[r2SCAN+rVV10] amorphous Ta50Ti50 oxide (remark: a learned potential made the glass; this method failed its lab check; its conductivities tend to be low): Allen-Feldman thermal conductivity at 100 K = 0.400 W/mK, Allen-Feldman thermal conductivity at 150 K = 0.564 W/mK, Allen-Feldman thermal conductivity at 200 K = 0.685 W/mK, Allen-Feldman thermal conductivity at 250 K = 0.775 W/mK, Allen-Feldman thermal conductivity at 400 K = 0.926 W/mK, Allen-Feldman thermal conductivity at 500 K = 0.975 W/mK
[DFT (PBEsol)] Sc₅Hf₃N₈ (R3̄m, rhombohedral): modulus of elasticity in shear = 181 GPa, modulus of elasticity in tension = 434 GPa
[r2SCAN+rVV10 shifted to the HSE06 gap] LiAg₂AsSe₄ (I4̄, tetragonal): calculated onset energy in excess of the band gap E_g = 0.09 eV, photon energy hν at the 10 per micron onset of direct absorption = 1.86 eV, direct optical absorption coefficient α at λ = 589 nm = 43 per μm, maximum theoretical PV efficiency for a 0.5-micrometer-thick absorber (direct absorption only) = 30.9 %
[HSE06 hybrid DFT] wurtzite GaN, (Cd_Ga + V_Ga) complex (remark: Cd_Ga–v_Ga can rearrange into a lower defect): metastable double acceptor level (−/2−) above E_v = 1.72 eV, metastable double acceptor level (−/2−) below E_c = 1.48 eV
[r2SCAN+U+rVV10] NaTl₃Fe₂Cl₈ (C2, monoclinic): mean atomic volume = 27.7 Å^3/atom
[HSE06+SOC] SrYCuTeS₂ (Cmcm, orthorhombic): intrinsic Seebeck coefficient at 900 K = 109 μV/K
[r2SCAN+rVV10 with HSE06 band edges] Sr3ScP3 (P21/c), P vacancy, site 4e at 0.38 0.08 0.66: ZPL position for electron capture by a center of charge +2 = 1.23 eV, relaxation energy E_rel (electron capture, initial charge +2) = 0.30 eV, ⟨ħω⟩ (e⁻ capture, initial q = +2) = 22 meV, lower-bound estimate of the Huang–Rhys parameter S for electron trapping in charge state +2 = 14.1, configuration-coordinate crossing-point barrier for electron capture by the +2 charge state = 0.71 eV, emission peak energy for radiative electron capture in charge state +2 = 0.93 eV
[r2SCAN meta-GGA] Ti₅Ta₂Al₂ (C2/m, monoclinic): modulus of elasticity in shear = 51.9 GPa, modulus of elasticity in tension = 137 GPa, Poisson's ratio = 0.32, density = 7.10 g/cm3, inverse volume compressibility = 129 GPa, universal anisotropy index (5G_V/G_R + K_V/K_R − 6) = 2.9